Calculated properties

## sodium zinc antimonide (NaZnSb) (F-43m)
BEEF-vdW results
conventional cell volume: 317.8 Å³
number of atoms in the cell: 12

## Nb$_{2}$V$_{3}$Mo$_{2}$ (R-3m)
DFT (r2SCAN) results
conventional cell volume (hexagonal axes, 21 atoms): 323.0 Å³
volume per atom: 15.38 Å³

## CsKHgTe (F-43m)
PET-OMat-S (machine-learned potential) results
conventional cell volume (Z = 4): 682.1 Å³

## ZnPb$_{3}$ (Pm-3m)
DFT (PBE) results
conventional cell volume: 114.6 Å³
number of atoms in the cell: 4